Computed values

Formula & Space group & System & Method & Result \\
\hline
MgCu$_2$SiSe$_2$S$_2$ & C2 & - & r²SCAN & highest mode slope 7.9 cm-1/GPa; highest mode Gruneisen parameter 1.19; least Gruneisen parameter of modes from 50 cm-1 -1.4; bulk modulus 73 GPa \\
Ba2SrMn2O8 & R-3m & - & PET-OMat-S (machine-learned potential) & volume 16 Å³ per atom \\
monoclinic Cu2SiS3 & Cc & at 10 GPa & PBEsol & volume 16 Å³ per atom \\
AlRhNiTi & F$\bar{4}$3m & - & r²SCAN & energy of formation -0.8 eV per atom \\